First-principles data

With MEAM (force field), we obtain for Pd (+1.5% biaxial strain parallel to (111)) an energy relative to the unstrained cell of 5.352 meV/atom and a mean in-plane stress, positive in tension of 3.688 GPa. Calculations on Nb5PdTaTi [Immm, no. 71] (uniaxially strained by +2.4% along [100]) with PET-MAD-S 1.6 (machine-learned potential) yield an energy relative to the unstrained cell of 2.934 meV/atom and a uniaxial stress, positive in tension of 2.267 GPa. With PET-OMAD-S+D3(BJ) (machine-learned potential), we obtain for tetragonal S2Si [I-42d, no. 122] (-0.8% biaxial strain parallel to (110)) an energy relative to the unstrained cell of 0.550 meV/atom and a mean in-plane stress, positive in tension of -0.547 GPa. Calculations on alpha-B [R-3m] (+0.75% uniaxial strain along [11-20]) with r2SCAN yield an energy relative to the unstrained cell of 0.529 meV/atom and a uniaxial stress, positive in tension of 3.078 GPa. With MACE-MPA-0 (machine-learned potential), we obtain for CdO5RhSr2 [Immm, no. 71] (-1.5% biaxial strain parallel to (001)) an energy relative to the unstrained cell of 4.076 meV/atom and a mean in-plane stress, positive in tension of -3.073 GPa. With PBEsol, we obtain for ordered Sn0.3Si0.7 [I-4m2, no. 119] (ε = +3% along [110], all other strain components zero) an energy relative to the unstrained cell of 7.548 meV/atom and a uniaxial stress, positive in tension of 3.350 GPa. With PET-OMAD-S (machine-learned potential), we obtain for As2BaSb [C2/m, no. 12] (+2.25% shear, axes [010] and [100]) an energy relative to the unstrained cell of 1.218 meV/atom and a shear stress of 0.598 GPa. Calculations on Al2SSi [I-42d, no. 122] (uniaxially strained by +1% along [100]) with r2SCAN yield an energy relative to the unstrained cell of 0.431 meV/atom and a uniaxial stress, positive in tension of 0.665 GPa. With rev-vdW-DF2, we obtain for ordered Ba0.8Ca0.2Te [I4/mmm, no. 139] (+2.4% biaxial strain in (110), no Poisson relaxation) an energy relative to the unstrained cell of 12.51 meV/atom and a mean in-plane stress, positive in tension of 1.882 GPa. With PET-OMat-S (machine-learned potential), we obtain for Co3N [P6322] (-2.25% biaxial strain in the (11-20) plane, other dimensions held) an energy relative to the unstrained cell of 15.07 meV/atom and a mean in-plane stress, positive in tension of -11.86 GPa. Calculations on OsP4Si4 [P1, no. 1] (uniaxially strained by -3% along [010]) with PET-OMat-S+D3(BJ) (machine-learned potential) yield an energy relative to the unstrained cell of 9.870 meV/atom and a uniaxial stress, positive in tension of -6.392 GPa. Calculations on alpha-CaF2 (uniaxially strained by +1.5% along [110]) with WC yield an energy relative to the unstrained cell of 0.837 meV/atom and a uniaxial stress, positive in tension of 1.431 GPa.